First-principles data

VRh2Ir (Amm2); r²SCAN; interband contribution to ε2 at 0.5 eV 56; interband contribution to ε2 at 0.75 eV 48; interband contribution to ε2 at 1 eV 40; interband contribution to ε2 at 1.25 eV 46; interband contribution to ε2 at 1.5 eV 59; interband contribution to ε2 at 2 eV 63
tetragonal Pd5MgCaP2 (P4/mmm); r²SCAN; principal EFG component Vzz at the Ca site -1.57 ×10²¹ V/m²; (Vxx − Vyy)/Vzz at the Ca site 0.00; magnitude of CQ(Ca) 1.55 MHz; highest-frequency Ca NQR line 0.331 MHz; principal EFG component Vzz at the Mg site 0.12 ×10²¹ V/m²; (Vxx − Vyy)/Vzz at the Mg site 0.00
Na2PaHfTe4 (P2/m); r2SCAN+rVV10; theoretical Eg (with SOC) 0.00 eV
tetragonal Cd2SrGe2 (I4/mmm); r²SCAN; volume-specific absorption cross-section σ_abs/V of a small sphere in H₂O (400–700 nm) 11 μm²/μm³; volume-specific absorption cross-section σ_abs/V of a small sphere in H₂O (700–1350 nm) 5.5 μm²/μm³
TlBa4Bi3O12 (C2/m); r²SCAN; partial DOS of Tl 6s states at EF per eV and Tl atom 0.051; partial DOS of Tl 6p states at EF per eV and Tl atom 0.007; partial DOS of Ba 5d states at EF per eV and Ba atom 0.004; partial DOS of Bi 6s states at EF per eV and Bi atom 0.12; partial DOS of Bi 6p states at EF per eV and Bi atom 0.022; partial DOS of O 2p states at EF per eV and O atom 0.085
monoclinic InScF4 (C2/c), hydrogen in an interstitial position (H_i), growth conditions giving the lowest defect formation energy; r2SCAN with HSE06 band edges; formation energy with the Fermi level at midgap 1.79 eV
Sr2P4O12·6H2O (P-1), electrons; r2SCAN + SOC; thermopower at 300 K for a doping level of 1e+18 cm⁻³ -408 μV/K; thermopower at 300 K for a doping level of 1e+19 cm⁻³ -217 μV/K; thermopower at 300 K for a doping level of 1e+20 cm⁻³ -70 μV/K
Ba2AgO2Cl2 (I4/mmm); r²SCAN; reflectivity (450 nm) 6 %; reflectivity (550 nm) 15 %; reflectivity (633 nm) 10 %; reflectivity (650 nm) 9 %
orthorhombic UYbPo4 (Imm2); r2SCAN+rVV10; maximum spin moment within an atomic sphere 2.26 Bohr magnetons
half-Heusler SnCoTa (F-43m), gallium at the tin position (Ga_Sn); r2SCAN with HSE06 band edges; (0/1-) thermodynamic transition level above the valence band edge 0.02 eV; (0/1-) thermodynamic transition level below the conduction band edge 1.50 eV
monoclinic Yb5O10Se2Cl3 (C2/m); HSE06; theoretical band gap 3.9 eV
glassy SiO2-B2O3-ZrO2 (molar ratio 82.7:11.7:5.6); r2SCAN with HSE06's shift (remark: a learned potential made the glass); index of refraction at 633 nm 1.495
Mg2InSbTe2 (P3m1), start: r²SCAN, carriers: holes; G0W0@r2SCAN; mh* (G0W0, lightest direction) 0.15 m₀; assured valence-band density of states effective mass in the G0W0 approximation 0.52 m₀; G0W0 Fermi surface complexity factor for holes 3.5; assured Nv*K* for holes from single-shot GW 3.5
triclinic C17H17NO5 (P-1); r2SCAN+rVV10 shifted to the HSE06 gap; principal refractive index at 589 nm (7° from b) 1.66; refractive index at 589 nm in a direction 32° from the a axis 1.71; refractive index at 589 nm at 34° to the c axis 1.95
trigonal Ta3NaAg2O9 (P-3m1); MACE-MPA-0+D3(BJ) (machine-learned potential); elastic stiffness constant C44 123.1 GPa; Voigt-Reuss-Hill Poisson ratio ν_VRH 0.298; speed of sound (longitudinal, polycrystalline) 6.299 km/s; transverse acoustic velocity vT in polycrystalline form 3.377 km/s; elastic-constant Debye temperature TD 482.5 K
orthorhombic ZnPtSi (Pnma); r²SCAN; colour parameter L* 76; a* value 4; colour coordinate b* 2; C*ab 5